Q: What does r2SCAN meta-GGA give for B2MoW (#119)?
A: The real part of the dielectric function at 633 nm is -2.6 and the imaginary part of the dielectric constant at a wavelength of 633 nm is 31.

Q: What does r2SCAN+rVV10 give for Ti5Al2C3(0001) (R-3m) grown on SrS(100) (Fm-3m) (remark: this method failed a lab check: work of separation)?
A: The work of separation is 1.15 J/m^2.

Task: estimate the HSE06 + SOC result for holes in Ta3N5 (Cmcm).
Answer: absolute Seebeck coefficient S(T = 300 K) at doping level N = 1e+18 cm⁻³ 531 μV/K, absolute Seebeck coefficient S(T = 300 K) at doping level N = 1e+19 cm⁻³ 335 μV/K, absolute Seebeck coefficient S(T = 300 K) at doping level N = 1e+20 cm⁻³ 158 μV/K and absolute Seebeck coefficient S(T = 300 K) at doping level N = 1e+21 cm⁻³ 39 μV/K

Q: What does r2SCAN+rVV10 give for Hg(PF6)Cl (C2)?
A: The energy above the convex hull is 0.0 meV/atom, the cohesive energy per atom is 3.52 eV/atom, the density is 4.89 g/cm3 and the formation energy with SOC is -2.303 eV/atom.

Q: What does DFT (PBEsol) give for CoGeNi2 (#123)?
A: The density is 9.476 g/cm3, the ⟨d_NN⟩ is 2.462 Å, the cell length a is 3.481 Å, the lattice constant c is 3.600 Å and the average distance from the Ge site to its 12 nearest neighbors is 2.490 Å.

Task: estimate the DFT (PBEsol) result for As3HfNi4PTiZr (#6) (-1% biaxial strain in the (001) plane).
Answer: strain energy per atom 2.798 meV/atom and average in-plane normal stress (+ tensile, − compressive) -2.820 GPa

Q: What does HSE06 hybrid DFT give for B3Ca5FO9 (#8) (+0.75% uniaxial strain along [010])?
A: The calculated energy band gap is 6.05 eV.

Task: estimate the r2SCAN+rVV10 result for zirconium triselenide(10-1) surface (#11) (outermost layer a half-occupied layer of Se, subsurface Zr, a half-occupied layer of Se and Se).
Answer: outward displacement of the outermost Se atoms relative to the slab centre -0.03 Å

Task: estimate the rev-vdW-DF2, Reuss's bound, as under hydrostatic pressure result for sphene (calcium titanium silicate) (#15).
Answer: bulk modulus K 124 GPa
When it is measured, the bulk modulus is 131.4 GPa (titanite A2/a, isothermal, high-pressure A2/a phase, fit to data above 3.6 GPa, K' fixed at 4, high-pressure X-ray diffraction).

Q: What does r2SCAN+rVV10 give for LaYTe2 (R-3m)?
A: The shear modulus G is 24.6 GPa, the Young's modulus E is 65.6 GPa, the Poisson's ratio is 0.33, the density is 6.42 g/cm3, the bulk modulus B is 64.5 GPa and the universal anisotropy index (5G_V/G_R + K_V/K_R − 6) is 7.5.

Task: estimate the r2SCAN meta-GGA result for Ag2Mg2Sr (#139).
Answer: plasma frequency ω_p 5.40 eV, r.m.s. Fermi speed 7.25 ×10⁵ m/s, λ × ρ_0 13.4 ×10⁻¹⁶ Ω m², plasma frequency along the direction where it is lowest 4.94 eV, largest principal value of ω_p 5.61 eV and ρ_0λ along the best axis 12.1 ×10⁻¹⁶ Ω m²

Task: estimate the r2SCAN meta-GGA result for the (0001) surface of L11 NiCu (R-3m).
Answer: r2SCAN E_ad(H2O) -0.48 eV

Q: What does PBEsol+DMFT at 600 K with a fixed double counting give for NiPd (#123)?
A: The smaller of the magnetic-ion shares of the valence and conduction band edge states in DMFT, taken as 0 when no gap exists or a wide band sets it is 0.00 %.

Q: What does DFT (PBEsol) give for C3Hf4N4Zr3 (#8)?
A: The DOS within ~0.4 eV of E_F is 0.242 states/eV per atom.

Q: What does r2SCAN meta-GGA give for BiIrZn (#139)?
A: The n(Bi 6p) per atom summed over filled states is 3.2 and the Bi 6p-band center vs. E_F (occupied states) is -3.86 eV.

Q: What does r2SCAN meta-GGA give for IrMoPt2 (#25)?
A: The electronic DOS at the Fermi energy is 0.67 per eV per atom.